With r²SCAN, we obtain for V₆PdAs in No. 200 a logarithmic derivative of the magnetic moment with respect to volume of 1.57 and a bulk modulus of 202 GPa. With r²SCAN, we obtain for Fe₄CoAl₅ in No. 123 a logarithmic derivative of the magnetic moment with respect to volume of 1.44 and a bulk modulus of 142 GPa. Calculations on Ba₂AuAl in No. 160 with r2SCAN+rVV10 yield a logarithmic derivative of the magnetic moment with respect to volume of -2.71 and a bulk modulus of 13.5 GPa. With r²SCAN, we obtain for EuAl in No. 59 a logarithmic derivative of the magnetic moment with respect to volume of 0.04 and a bulk modulus of 38.5 GPa.